Calculated properties

- monoclinic TiNbN₂ (No. 12): DFT-r2SCAN unit cell volume (24 atoms) 243.0 Å³
- hexagonal close-packed Pd: DFT-PBE cell volume V (2 atoms) 30.76 Å³
- Ti3CO2 (Immm): DFT-PBE volume of the conventional unit cell (Z = 2) 120.7 Å³
- trigonal Cd₂B (No. 164): DFT-r2SCAN unit cell volume (Z = 2) 97.28 Å³
- tetragonal YCo₂H₄ (No. 88): DFT-r2SCAN volume of the conventional unit cell (28 atoms) 230.7 Å³
- cubic RuAgO₃ (No. 227): MACE-MPA-0 (machine-learned potential) unit cell volume (80 atoms) 1063 Å³, volume per atom 13.29 Å³
- orthorhombic BaSrZr₂O₆ (No. 38): PET-OMat-S (machine-learned potential) volume of the unit cell (20 atoms) 297.4 Å³, volume per atom 14.87 Å³
- Al2PSb (R3m): DFT (LDA) conventional cell volume (hexagonal axes) 287.9 Å³, number of formula units Z 3, volume per atom 23.99 Å³
- pyrochlore Tl₂Ge₂O₇: DFT-r2SCAN cell volume (88 atoms) 975.0 Å³
- monoclinic CuMn₃Ag₂ (No. 6): DFT-r2SCAN volume of the conventional unit cell (Z = 1) 91.84 Å³
- orthorhombic Ag₅Al₇ (No. 38): DFT-PBEsol unit cell volume (Z = 2) 390.8 Å³, volume per atom 16.28 Å³
- cubic Cs₂Sn₂Te₃ (No. 199): DFT-r2SCAN cell volume (Z = 4) 1590 Å³
- triclinic Cu₂Fe₃S₁₀ (No. 1): DFT-r2SCAN unit cell volume 858.0 Å³, number of atoms in the cell 60
- orthorhombic Co₆PtGe (No. 25): DFT-PBE cell volume (Z = 1) 94.88 Å³, volume per atom 11.86 Å³
- monoclinic TiPtS₄ (No. 10): PBE+rVV10L cell volume V (6 atoms) 116.4 Å³, volume per atom 19.40 Å³
- cubic La₂AgIn (No. 225): DFT-r2SCAN cell volume V (16 atoms) 477.1 Å³